Computed values

cesium neptunium selenide (Cs₅NpSe₆) (C2/m) was studied in r2SCAN+rVV10, where its hull distance equals 117 meV per atom, its energy of cohesion equals 3.35 eV atom⁻¹, its total DOS at the Fermi energy equals 0.79 per eV per atom, its bare electronic specific heat coefficient γ equals 22.2 mJ/(mol K²), its calculated density equals 4.73 g cm⁻³ and its formation enthalpy with spin-orbit coupling equals -1.287 eV atom⁻¹.